Simulation summary

magnesium peroxide (MgO2) in Pa-3, No. 205, bismuth-on-magnesium substitution (BiMg), 1 in 16; optB88-vdW (remark: doubtful: it includes the strain energy of another functional's geometry); energy of substitution: 5.14 eV